First-principles data

formula; space group; functional; result
Ba2CaAu4Ga3; P-4m2; DFT-r2SCAN; "field gradient Vzz (Ba) 4.19 ×10²¹ V/m²; field gradient's asymmetry (Ba) 0.96; quadrupole coupling size (Ba) 23.9 MHz; highest NQR line (Ba) 13.7 MHz; field gradient Vzz (Ca) 2.74 ×10²¹ V/m²; field gradient's asymmetry (Ca) 0.00"
brenkite (Ca₂(CO₃)F₂); -; DFT-r2SCAN; "field gradient Vzz (F) 2.00 ×10²¹ V/m²; field gradient's asymmetry (F) 0.36"
PTeS₃; P2₁/c, No. 14; r²SCAN+rVV10; "field gradient Vzz (P) -2.70 ×10²¹ V/m²; field gradient's asymmetry (P) 0.59; field gradient Vzz (Te) -129 ×10²¹ V/m²; field gradient's asymmetry (Te) 0.21"
Ta₈WMo₂; C2/m, No. 12; DFT-r2SCAN; "field gradient Vzz (W) -1.11 ×10²¹ V/m²; field gradient's asymmetry (W) 0.87; field gradient Vzz (Mo) -0.61 ×10²¹ V/m²; field gradient's asymmetry (Mo) 0.49; quadrupole coupling size (Mo) 0.323 MHz; highest NQR line (Mo) 0.093 MHz"
Hf₃CoPd₂Al₃; P6̄2m, No. 189; DFT-r2SCAN; "field gradient Vzz (Al) 0.48 ×10²¹ V/m²; field gradient's asymmetry (Al) 0.80; quadrupole coupling size (Al) 1.72 MHz; highest NQR line (Al) 0.469 MHz"
Tl₃Mn₂SnCl₉; P3̄m1, No. 164; r²SCAN+U+rVV10; "field gradient Vzz (Mn) 0.34 ×10²¹ V/m²; field gradient's asymmetry (Mn) 0.00; quadrupole coupling size (Mn) 2.74 MHz; highest NQR line (Mn) 0.821 MHz; field gradient Vzz (Sn) -2.62 ×10²¹ V/m²; field gradient's asymmetry (Sn) 0.00"
TiV2Sn; P42/mmc; DFT-r2SCAN; "field gradient Vzz (Ti) 1.52 ×10²¹ V/m²; field gradient's asymmetry (Ti) 0.27; quadrupole coupling size (Ti) 9.08 MHz; highest NQR line (Ti) 1.93 MHz; field gradient Vzz (V) -2.23 ×10²¹ V/m²; field gradient's asymmetry (V) 0.35"
C₅H₁₂GaN; P2₁/c, No. 14; r²SCAN+rVV10; "field gradient Vzz (N) -5.81 ×10²¹ V/m²; field gradient's asymmetry (N) 0.81; quadrupole coupling size (N) 2.87 MHz; highest NQR line (N) 2.73 MHz; field gradient Vzz (Ga) -14.1 ×10²¹ V/m²; field gradient's asymmetry (Ga) 0.69"
La5AuTe4; I4/m; r²SCAN+rVV10; "field gradient Vzz (Te) 3.71 ×10²¹ V/m²; field gradient's asymmetry (Te) 0.95"
Pd8AgTe2; C2/m; DFT-r2SCAN; "field gradient Vzz (Ag) -1.38 ×10²¹ V/m²; field gradient's asymmetry (Ag) 0.76; field gradient Vzz (Te) -7.61 ×10²¹ V/m²; field gradient's asymmetry (Te) 0.84"
KAg₂CrCl₆; R3, No. 146; r²SCAN+U+rVV10; "field gradient Vzz (K) 0.46 ×10²¹ V/m²; field gradient's asymmetry (K) 0.00; quadrupole coupling size (K) 0.667 MHz; highest NQR line (K) 0.334 MHz; field gradient Vzz (Cr) 0.07 ×10²¹ V/m²; field gradient's asymmetry (Cr) 0.00"
ZrTiAuN; Cmcm, No. 63; DFT-r2SCAN; "field gradient Vzz (Zr) -5.05 ×10²¹ V/m²; field gradient's asymmetry (Zr) 0.69; quadrupole coupling size (Zr) 21.5 MHz; highest NQR line (Zr) 5.99 MHz; field gradient Vzz (Ti) 0.72 ×10²¹ V/m²; field gradient's asymmetry (Ti) 0.48"